{"compound": "La2NiVO6", "space_group": "R-3", "system": "P = 1.5 GPa", "method": "DFT (r2SCAN)", "ΔV/V0 [%]": -0.829}
{"compound": "ReMoS3Te", "space_group": "P3m1", "system": "P = 6 GPa", "method": "r2SCAN+D3(BJ)", "ΔV/V0 [%]": -8.185}
{"compound": "BaTiN2", "space_group": "I-42d", "system": "P = 20 GPa", "method": "DFT (r2SCAN)", "ΔV/V0 [%]": -14.38}
{"compound": "Pb2Sn2MgS5", "space_group": "R3m", "system": "P = 8 GPa", "method": "DFT (r2SCAN)", "ΔV/V0 [%]": -10.02}